- La5Y11O24 (P1): r2SCAN meta-GGA G 55.2 GPa, elastic modulus (E) 146 GPa, transverse contraction ratio 0.32, density ρ 5.34 g/cc, hydrostatic bulk modulus 136 GPa, elastic anisotropy (universal index) 0.12
- RuGe2 (C2/m, No. 12): r2SCAN meta-GGA G 99.1 GPa, elastic modulus (E) 244 GPa, transverse contraction ratio 0.23, density ρ 8.50 g/cc, hydrostatic bulk modulus 144 GPa, elastic anisotropy (universal index) 0.63
- BiAs3Se6 (P2_1/m, No. 11): r2SCAN+rVV10 G 12.2 GPa, elastic modulus (E) 32.1 GPa, transverse contraction ratio 0.32, density ρ 5.86 g/cc, hydrostatic bulk modulus 26.2 GPa, elastic anisotropy (universal index) 8.5
- Rb2SeOF4 (Cmcm, No. 63): r2SCAN meta-GGA G 12.6 GPa, elastic modulus (E) 32.6 GPa, transverse contraction ratio 0.30, density ρ 3.92 g/cc, hydrostatic bulk modulus 25.1 GPa, elastic anisotropy (universal index) 0.79
- ScPS4 (scandium thiophosphate) (P-1, No. 2): r2SCAN+rVV10 G 15 GPa, elastic modulus (E) 37 GPa
- GeBr2 (germanium dibromide) (P2_1/c, No. 14): r2SCAN+rVV10 G 8.1 GPa, elastic modulus (E) 20.3 GPa, transverse contraction ratio 0.26, density ρ 4.32 g/cc, hydrostatic bulk modulus 13.5 GPa, elastic anisotropy (universal index) 0.66
- Co4Pt5 (I4/mmm): r2SCAN meta-GGA G 88.6 GPa, elastic modulus (E) 235 GPa, transverse contraction ratio 0.32, density ρ 16.4 g/cc, hydrostatic bulk modulus 223 GPa, elastic anisotropy (universal index) 0.96